DFT results

compound, symmetry, method, result
K2NaAlP2, Ibam, r2SCAN+rVV10, conventional cell volume (24 atoms) 594.0 Å³
SrNiMnGe2, I-4m2, MACE-MPA-0 (machine-learned potential), conventional cell volume 187.0 Å³; number of atoms in the cell 10